hexagonal Zr6PTe2 (P-62m)
functional: r2SCAN
L* (CIELAB colour): 82
a* coordinate in CIELAB color space: -3
CIE b*: 11
C* (CIELAB color): 12

orthorhombic ZrCr2SbO8 (Cmmm)
functional: r²SCAN+U
L* (CIELAB colour): 43
a* coordinate in CIELAB color space: -1
CIE b*: -6
C* (CIELAB color): 6

tetragonal Ir2V5Nb (P-4m2)
functional: r2SCAN
L* (CIELAB colour): 85
a* coordinate in CIELAB color space: 0.00
CIE b*: 3
C* (CIELAB color): 3

cubic Ru7Hf4Si6 (Im-3m)
functional: r2SCAN
L* (CIELAB colour): 80
a* coordinate in CIELAB color space: -6
CIE b*: 1
C* (CIELAB color): 6

cubic AlZnRhNi (F-43m)
functional: r2SCAN
L* (CIELAB colour): 77
a* coordinate in CIELAB color space: 0.00
CIE b*: 4
C* (CIELAB color): 4

PdInSn3 (C2/m)
functional: r2SCAN
L* (CIELAB colour): 89
a* coordinate in CIELAB color space: 0.00
CIE b*: 0.00
C* (CIELAB color): 0.00

tetragonal ZnNi6Ta (P4/mmm)
functional: r2SCAN
L* (CIELAB colour): 85
a* coordinate in CIELAB color space: 2
CIE b*: 5
C* (CIELAB color): 6

tetragonal AuSc2Ge2 (P4/mbm)
functional: r2SCAN
L* (CIELAB colour): 75
a* coordinate in CIELAB color space: 2
CIE b*: -1
C* (CIELAB color): 2